Crystal  Space group  Theory  Photon energy hν at the 1 per micron onset of direct absorption [eV]  Computed optical absorption onset relative to Eg [eV]  Photon energy hν at the 10 per micron onset of direct absorption [eV]  Direct absorption coefficient at 589 nm [per μm]  Theoretical maximum power conversion efficiency of a 0.5 μm thick solar cell from direct absorption [%]
LaMnTeO6  C2/c  r²SCAN+U shifted to the HSE06 gap  3.01  0.13  4.71  0.00  3.4
C15H11NO2S  P-1  r²SCAN+rVV10 shifted to the HSE06 gap  3.80  0.41  4.48  0.00  0.7
Am(CO3)F  P-62m  r²SCAN shifted to the HSE06 gap  3.37  0.00  3.37  0.00  1.9
RbNa2ZrF8  P2/m  r²SCAN shifted to the HSE06 gap  4.55  0.02  4.88  0.00  0.0
Ba2PdH2S10O34  P-1  r²SCAN shifted to the HSE06 gap  5.02  1.20  5.13  0.00  0.0
Ba3CeHf2O9  P-3m1  r²SCAN shifted to the HSE06 gap  4.60  0.30  4.69  0.00  0.0
FrZnH3  P2_1/c  r²SCAN shifted to the HSE06 gap  4.94  0.23  5.28  0.00  0.0
TlSrF5  C2/c  r²SCAN shifted to the HSE06 gap  5.03  0.09  5.57  0.00  0.0
KVO3  P2_1/m  r²SCAN shifted to the HSE06 gap  4.26  0.17  4.47  0.00  0.0
Cs3Mo2O6F3  P6_3/mmc  r²SCAN shifted to the HSE06 gap  5.87  0.16  5.91  0.00  0.0
YbBr2  Pbca  r²SCAN shifted to the HSE06 gap + SOC  3.05  0.28  3.29  0.00  4.4
KLuS2  P6_3/mmc  r²SCAN+rVV10 shifted to the HSE06 gap  4.17  0.87  4.23  0.00  0.0
Fe2ZrO5  Cmcm  r²SCAN+U shifted to the HSE06 gap  3.74  0.06  3.97  0.00  0.4
Rb2PtBr4  I4/mmm  r²SCAN+rVV10 shifted to the HSE06 gap  4.44  1.40  4.77  0.00  0.5
K2SnI2Br2  C2/m  r²SCAN+rVV10 shifted to the HSE06 gap  2.94  0.16  3.59  0.00  4.9
C12H14N4O5  P-1  r²SCAN+rVV10 shifted to the HSE06 gap  2.87  0.05  4.19  0.00  3.2
SrCu2O2  I4_1/amd  r²SCAN shifted to the HSE06 gap  3.20  0.01  3.47  0.00  2.8
C15H11NO2  P2_1  r²SCAN+rVV10 shifted to the HSE06 gap  2.83  0.09  3.01  0.00  6.0
C20H14N2  P-1  r²SCAN+rVV10 shifted to the HSE06 gap  3.72  0.01  3.83  0.00  0.4
LaI2Br  Cmcm  r²SCAN+rVV10 shifted to the HSE06 gap  3.70  0.51  3.84  0.00  0.6
Cs4Sb2S5  Cm  r²SCAN+rVV10 shifted to the HSE06 gap  3.18  0.08  3.62  0.00  2.8
Ag2PbCl4  C2/m  r²SCAN+rVV10 shifted to the HSE06 gap  4.08  0.17  4.34  0.00  0.0
Rb3PaO4  P2/c  r²SCAN shifted to the HSE06 gap  4.76  0.24  5.23  0.00  0.0
CoV2O6·2H2O  Pnma  r²SCAN+U shifted to the HSE06 gap  3.29  0.05  3.94  0.00  2.4
KZn(BH4)3  R3  r²SCAN shifted to the HSE06 gap  7.59  0.14  7.77  0.00  0.0
Ca2GeS4  Ama2  r²SCAN shifted to the HSE06 gap  4.25  0.64  4.45  0.00  0.0
MgGaAlO4  Imma  r²SCAN shifted to the HSE06 gap  5.35  0.06  6.14  0.00  0.0
TlCoScF6  C2/m  r²SCAN+U shifted to the HSE06 gap  4.99  1.15  6.39  0.00  0.0
C10H10Br2O6  Cc  r²SCAN+rVV10 shifted to the HSE06 gap  3.71  0.01  3.71  0.00  0.5
KPN2  I-42d  r²SCAN shifted to the HSE06 gap  5.28  0.01  5.90  0.00  0.0
C10H11NO4  P-1  r²SCAN+rVV10 shifted to the HSE06 gap  3.79  0.01  3.79  0.00  0.3
C4H10O  P1  r²SCAN+rVV10 shifted to the HSE06 gap  7.70  0.02  8.84  0.00  0.0